{"formula": "Ru₃Nb₂Ti", "sg": "P3̄m1", "xc": "PET-OMAD-S (machine-learned potential)", "unit cell volume [Å³]": 90.30, "number of atoms in the cell": 6, "volume per atom [Å³]": 15.05}
{"formula": "In₄BP₅", "sg": "I4̄m2", "xc": "SCAN+rVV10", "unit cell volume (20 atoms) [Å³]": 443.9, "volume per atom [Å³]": 22.19}
{"formula": "ZnRh₂Nb", "sg": "Fmmm", "xc": "MS1", "unit cell volume [Å³]": 231.2, "number of formula units Z": 4}
{"formula": "KLiTlBi", "sg": "R3m", "xc": "PBEsol+D3(BJ)", "remark": "doubtful: it relaxed to a cell whose proportions differ from the given one's by over 8%", "unit cell volume (hexagonal axes, 12 atoms) [Å³]": 358.1}